Calculated properties

We ran AMSET without the carriers' screening of phonons (r2SCAN's bands fitted to HSE06's, with spin-orbit coupling) on Cu3Au3Nb2Se8 (P222) and found that its fraction of hole scattering due to polar phonons in the pure crystal at 600 K is 91 %, its thermoelectric power factor (PF) anisotropy ratio, best/worst axis, with hole doping optimized for the best axis (AMSET, T = 600 K) is 5.3, its (S²σ)_max for hole doping along the highest-PF axis (AMSET, T = 600 K) is 30.6 μW/(cm K²), its electrical conductivity σ computed with AMSET for 10¹⁹ cm⁻³ hole doping at 600 K is 76 S/cm and its AMSET carrier mobility at a p-type doping level of 10¹⁹ cm⁻³ and T = 600 K is 47 cm2/V·s.
When Li2SnSeS2 (Cmc21) is calculated with AMSET without the carriers' screening of phonons (r2SCAN's bands fitted to HSE06's, with spin-orbit coupling), the fraction of hole scattering due to polar phonons in the pure crystal at 600 K is 94 %, the thermoelectric power factor (PF) anisotropy ratio, best/worst axis, with hole doping optimized for the best axis (AMSET, T = 600 K) is 1.6, the (S²σ)_max for hole doping along the highest-PF axis (AMSET, T = 600 K) is 6.0 μW/(cm K²), the electrical conductivity σ computed with AMSET for 10¹⁹ cm⁻³ hole doping at 600 K is 5 S/cm and the AMSET carrier mobility at a p-type doping level of 10¹⁹ cm⁻³ and T = 600 K is 3 cm2/V·s.